Calculated properties

Formula, Symmetry, Theory, Result
monoclinic K2Np3VO12, "C2/m, No. 12", r2SCAN meta-GGA, cell volume 614.9 Å³; number of formula units Z 2; volume per atom 17.08 Å³
tetragonal Al2Zr2TeSe, "P4mm, No. 99", DFT (PBEsol), unit cell volume 128.0 Å³; number of formula units Z 1; volume per atom 21.33 Å³
tetragonal ZrMo2B2, "I4/mmm, No. 139", r2SCAN meta-GGA, unit-cell volume 129.2 Å³; number of formula units Z 2
tetragonal KTaF6, "P4_2/mcm, No. 132", r²SCAN+rVV10, conventional cell volume 259.2 Å³; number of formula units Z 2
marcasite FeTe2, "Pnnm, No. 58", r²SCAN-L, volume of the unit cell 128.6 Å³; number of formula units Z 2
trigonal YAuOTe, "P3m1, No. 156", DFT (PBEsol), cell volume (Z = 1) 89.43 Å³
rutile VO2, "P4_2/mnm, No. 136", MACE-MPA-0 (machine-learned potential), unit cell volume (6 atoms) 62.05 Å³; volume per atom 10.34 Å³
AlB2-type MgB2, "P6/mmm, No. 191", rev-vdW-DF2, unit cell volume 28.65 Å³; number of atoms in the cell 3